DFT results

* a-Zn₀.₆Y₀.₄O₀.₇₃N₀.₃₁ on InGaSb₂: dielectric-dependent PBE0 (remark: a learned potential made the glass; this method failed its lab check) computed Eg (insulator) 3.024 eV
* a-Zr₀.₇Sr₀.₃O₁.₂₄N₀.₃₁ on GaN: dielectric-dependent PBE0 (remark: a learned potential made the glass) computed Eg (insulator) 4.446 eV
* amorphous Si0.7Ca0.3O1.03N0.44 on GaN: dielectric-dependent PBE0 (remark: a learned potential made the glass) computed Eg (insulator) 6.384 eV
* a-Zn₀.₆Ho₀.₄O₁.₂ on ML MoSe₂: dielectric-dependent PBE0 (remark: a learned potential made the glass; this method failed its lab check; 4f levels left out) computed Eg (insulator) 4.149 eV